First-principles data

| formula | space group | expt. | functional | result |
|---|---|---|---|---|
| orthorhombic FeMg14MnO16 | Pmmm | - | r2SCAN+U | energy above hull (E_hull) 13 meV/atom; density ρ 3.86 g/cc |
| monoclinic K2Zn(NH2)4 (potassium ammonozincate) | P21/c | K2Zn(NH2)4 (P-1): density = 1.98 g/cm³ (single crystal, measured density) | DFT-r2SCAN | energy above hull (E_hull) 0.0 meV/atom; cohesive energy (E_coh) 3.14 eV/atom; density ρ 2.13 g/cc |
| triclinic BrCl2Ni | P-1 | - | r2SCAN+U+rVV10 | energy above hull (E_hull) 52 meV/atom; density ρ 3.59 g/cc |
| orthorhombic CsI3Li2 | Cmcm | - | r2SCAN+rVV10 | energy above hull (E_hull) 4 meV/atom; cohesive energy (E_coh) 2.90 eV/atom; density ρ 3.89 g/cc; formation energy with SOC -1.492 eV/atom |
| Fr2UF8 | I4/mmm | - | r2SCAN+U | energy above hull (E_hull) 0.0 meV/atom; density ρ 4.69 g/cc |
| triclinic C17H12O5 | P-1 | - | r2SCAN+rVV10 | energy above hull (E_hull) 240 meV/atom; cohesive energy (E_coh) 5.35 eV/atom; density ρ 1.56 g/cc |
| hexagonal B3Co7Dy2 | P6/mmm | - | DFT-r2SCAN | energy above hull (E_hull) 33 meV/atom; density ρ 9.31 g/cc; total magnetic moment μ_tot excluding 4f electrons 5.65 μB per formula unit |
| rhombohedral Cl6InK2Mg | R-3m | - | r2SCAN+rVV10 | energy above hull (E_hull) 95 meV/atom; cohesive energy (E_coh) 3.35 eV/atom; density ρ 2.42 g/cc |